Compound; Symmetry; Theory; Result
AlCd2Pt5Si7; P3m1, No. 156; r2SCAN; "cell volume V 260.7 Å³; number of atoms in the cell 15; volume per atom 17.38 Å³"
GaN2Sc; R-3m, No. 166; PBE; "volume of the conventional unit cell (hexagonal axes) 127.2 Å³; number of formula units Z 3"
Ca3MnO4; C2/m, No. 12; r2SCAN+U; cell volume V (16 atoms) 208.5 Å³
cubic BAs; F-43m; PET-OMat-S (machine-learned potential); "conventional cell volume 111.8 Å³; number of formula units Z 4"
Hf2N2O; I4/mmm, No. 139; SevenNet-l3i5 (machine-learned potential); unit-cell volume (10 atoms) 174.4 Å³
KLiMoO4; Cm; PBE; unit cell volume (Z = 4) 489.0 Å³
As2H2KO8Sc; C2/c, No. 15; r2SCAN+rVV10; "cell volume (Z = 4) 754.3 Å³; volume per atom 13.47 Å³"
NbZn2; Fd-3m; PBEsol; "unit cell volume 346.7 Å³; number of atoms in the cell 24"
GaLiS2; I-42d, No. 122; SevenNet-0 (machine-learned potential); "unit cell volume (Z = 4) 327.3 Å³; volume per atom 20.45 Å³"
HfNiPt2; I4/mmm, No. 139; SevenNet-l3i5 (machine-learned potential); unit cell volume (Z = 2) 124.0 Å³
wolframite InO4Ta; P2/c, No. 13; HSE06; "volume of the conventional unit cell 145.1 Å³; number of formula units Z 2; volume per atom 12.09 Å³"
BaCdF2Cl2; R-3m; PET-MAD-S 1.6 (machine-learned potential); "unit-cell volume (hexagonal axes) 406.6 Å³; number of atoms in the cell 18; volume per atom 22.59 Å³"